DFT results

Calculations on RaEuCuFeO5 in P4mm with r2SCAN+U shifted to the HSE06 gap yield an optical absorption edge at 1 μm⁻¹ (direct transitions only) of 2.85 eV, a calculated absorption onset relative to the band gap of 0.23 eV, an optical absorption edge at 10 μm⁻¹ (direct transitions only) of 3.69 eV, a coefficient of direct absorption for 589 nm light of 0.00 per μm and a η_max of an ideal 0.5 μm thick solar cell (direct transitions only) of 5.6 %.
Calculations on C12H18 in P-1 with r2SCAN+rVV10 shifted to the HSE06 gap yield an optical absorption edge at 1 μm⁻¹ (direct transitions only) of 5.08 eV, a calculated absorption onset relative to the band gap of 0.21 eV, an optical absorption edge at 10 μm⁻¹ (direct transitions only) of 5.13 eV, a coefficient of direct absorption for 589 nm light of 0.00 per μm and a η_max of an ideal 0.5 μm thick solar cell (direct transitions only) of 0.0 %.
Calculations on PtK₃F₇ in P4/mbm, no. 127 with r2SCAN shifted to the HSE06 gap yield an optical absorption edge at 1 μm⁻¹ (direct transitions only) of 4.95 eV, a calculated absorption onset relative to the band gap of 0.07 eV, an optical absorption edge at 10 μm⁻¹ (direct transitions only) of 5.22 eV, a coefficient of direct absorption for 589 nm light of 0.00 per μm and a η_max of an ideal 0.5 μm thick solar cell (direct transitions only) of 0.0 %.
Calculations on Ti₂ZrCaO₇ in P-1, no. 2 with r2SCAN shifted to the HSE06 gap yield an optical absorption edge at 1 μm⁻¹ (direct transitions only) of 4.70 eV, a calculated absorption onset relative to the band gap of 0.06 eV, an optical absorption edge at 10 μm⁻¹ (direct transitions only) of 4.97 eV, a coefficient of direct absorption for 589 nm light of 0.00 per μm and a η_max of an ideal 0.5 μm thick solar cell (direct transitions only) of 0.0 %.
Calculations on PdLiNa₂F₆ in P2₁/c, no. 14 with r2SCAN shifted to the HSE06 gap yield an optical absorption edge at 1 μm⁻¹ (direct transitions only) of 2.87 eV, a calculated absorption onset relative to the band gap of 0.07 eV, an optical absorption edge at 10 μm⁻¹ (direct transitions only) of 5.62 eV, a coefficient of direct absorption for 589 nm light of 0.00 per μm and a η_max of an ideal 0.5 μm thick solar cell (direct transitions only) of 2.7 %.
With r2SCAN shifted to the HSE06 gap, we obtain for HgK₃Rb₃F₈ in R-3m, no. 166 an optical absorption edge at 1 μm⁻¹ (direct transitions only) of 6.36 eV, a calculated absorption onset relative to the band gap of 1.17 eV, an optical absorption edge at 10 μm⁻¹ (direct transitions only) of 6.65 eV, a coefficient of direct absorption for 589 nm light of 0.00 per μm and a η_max of an ideal 0.5 μm thick solar cell (direct transitions only) of 0.0 %.
Calculations on Zn₂SrRb₂S₄ in C2/m, no. 12 with r2SCAN+rVV10 shifted to the HSE06 gap yield an optical absorption edge at 1 μm⁻¹ (direct transitions only) of 3.51 eV, a calculated absorption onset relative to the band gap of 0.22 eV, an optical absorption edge at 10 μm⁻¹ (direct transitions only) of 4.54 eV, a coefficient of direct absorption for 589 nm light of 0.00 per μm and a η_max of an ideal 0.5 μm thick solar cell (direct transitions only) of 1.3 %.
Calculations on FeBi₂YO₆ in R3, no. 146 with r2SCAN+U shifted to the HSE06 gap yield an optical absorption edge at 1 μm⁻¹ (direct transitions only) of 3.70 eV, a calculated absorption onset relative to the band gap of 0.10 eV, an optical absorption edge at 10 μm⁻¹ (direct transitions only) of 3.78 eV, a coefficient of direct absorption for 589 nm light of 0.00 per μm and a η_max of an ideal 0.5 μm thick solar cell (direct transitions only) of 0.5 %.